Within PET-OMat-S (machine-learned potential), As₃Ga₂In₂Sb (P3m1) (-1% equibiaxial strain in (0001)) is found to have a wavenumber of the lowest-lying optical phonon at the Brillouin zone centre (negative if imaginary) of 29.20 cm^-1.
Within DFT (PBEsol), Ca₂S₂Se₂Zr (I4/mmm) is found to have a density of states within about 0.2 eV of the Fermi energy of 0.111 states/eV per atom.
Within r²SCAN+rVV10, Ba₄PSb (P4/mmm) is found to have an enthalpy of formation of -1.1 eV per atom.
Within SevenNet-0 (machine-learned potential), CInTiW (P6₃mc) is found to have a bulk modulus B0 of 151 GPa.
Ba₂O₃Ru (Immm) was studied in r²SCAN shifted to the HSE06 gap, where its calculated blueshift of the absorption onset from the bandgap equals 0.03 eV, its threshold energy for direct absorption of 10 per micrometer equals 1.54 eV, its α_dir(589 nm) equals 19 per μm and its ideal solar cell efficiency for a 0.5 μm thick absorber with direct absorption only equals 32.1 %.
F₂OSe (Pca2₁) was studied in r²SCAN+rVV10, where its bulk modulus B0 equals 16 GPa.
A Sr_Lu center in B₂Ir₃Lu (P6/mmm) (substitution level 1/6) was studied in hybrid DFT (HSE06), where its density of states within about 0.4 eV of the Fermi energy equals 0.154 states/eV per atom.
Within r²SCAN+rVV10 and r²SCAN, BaIn₂Se₂Te₂ (Cccm) is found to have a Frohlich coupling strength for holes of 1.62, an E_bind of the hole polaron of 32 meV, an effective mass of the hole polaron of 1.2 m_e and a ⟨ħω_LO⟩ of 19 meV.